Computed values

| compound | space group | method | remark | result |
|---|---|---|---|---|
| Ba2VO4 | I4/mmm | optB88-vdW | - | conventional cell volume (Z = 2) 211.1 Å³; volume per atom 15.08 Å³ |
| Na3MoO3F3 | R3 | PET-OMat-S (machine-learned potential) | - | conventional cell volume (hexagonal axes, Z = 3) 415.9 Å³ |
| Mn3FeTe4 | I-42m, tetragonal | r²SCAN+rVV10 | - | conventional cell volume 448.8 Å³; number of atoms in the cell 16; volume per atom 28.05 Å³ |
| Cs3Li3BiSb | R3m, rhombohedral | r2SCAN | - | conventional cell volume (hexagonal axes) 983.0 Å³; number of atoms in the cell 24 |
| BaMg2P2 | Fddd, orthorhombic | LDA | - | conventional cell volume 969.9 Å³; number of formula units Z 8 |
| Pt2Sn3 | P63/mmc | r2SCAN | - | conventional cell volume (10 atoms) 216.4 Å³ |
| CaLa4Sb4Te | I4/mmm, tetragonal | r2SCAN | - | conventional cell volume (20 atoms) 698.8 Å³ |
| Zn4Cu | I4/mmm, tetragonal | r2SCAN | - | conventional cell volume 134.3 Å³; number of atoms in the cell 10 |
| tetragonal dimanganese boride | - | HSE06+D3 | - | conventional cell volume 131.2 Å³; number of atoms in the cell 12; volume per atom 10.93 Å³ |
| LiNbO3-type zinc metastannate | - | rigid-ion Morse (force field) | - | conventional cell volume (hexagonal axes) 330.9 Å³; number of formula units Z 6 |
| ordered PbSe0.25Te0.75 | R-3m, rhombohedral | rev-vdW-DF2 | - | conventional cell volume (hexagonal axes) 822.2 Å³; number of atoms in the cell 24 |
| LiPdAl2 | Fm-3m, cubic | SCAN | - | conventional cell volume (Z = 4) 219.2 Å³ |
| MnCo2In3 | P4/mmm, tetragonal | r2SCAN | doubtful | conventional cell volume (6 atoms) 96.97 Å³ |
| Ni4Rh | I4/m, tetragonal | r2SCAN | - | conventional cell volume 113.0 Å³; number of atoms in the cell 10; volume per atom 11.30 Å³ |
| Mo2OsB2 | P4/mbm, tetragonal | PBE | - | conventional cell volume 112.3 Å³; number of atoms in the cell 10 |
| silicon carbide | P63/mmc, hexagonal | LDA | - | conventional cell volume 33.06 Å³; number of formula units Z 2 |
| defect chalcopyrite HgAl2S4 | - | r²SCAN+rVV10 | - | conventional cell volume 312.3 Å³; number of atoms in the cell 14; volume per atom 22.31 Å³ |
| Fe3CoPtNi | P3m1 | LDA | - | conventional cell volume 67.81 Å³; number of formula units Z 1; volume per atom 11.30 Å³ |
| Na2HfNbSi2O8(PO4) | Cc, monoclinic | r2SCAN | - | conventional cell volume (76 atoms) 1024 Å³; volume per atom 13.48 Å³ |
| Hf3Rh4HgCd | I4mm, tetragonal | r²SCAN+rVV10 | - | conventional cell volume (18 atoms) 312.8 Å³; volume per atom 17.38 Å³ |
| Nb2Co3Ag2 | R3m, rhombohedral | PBEsol | - | conventional cell volume (hexagonal axes, 21 atoms) 300.5 Å³ |
| TiFe3O6 | R3, rhombohedral | MACE-MPA-0 (machine-learned potential) | - | conventional cell volume (hexagonal axes, Z = 3) 325.4 Å³; volume per atom 10.85 Å³ |
| TaV3O6 | R3, rhombohedral | r²SCAN+U+rVV10 | - | conventional cell volume (hexagonal axes, 30 atoms) 321.9 Å³ |
| SnCdSe2 | P63mc, hexagonal | r²SCAN+rVV10 | - | conventional cell volume (Z = 2) 243.9 Å³ |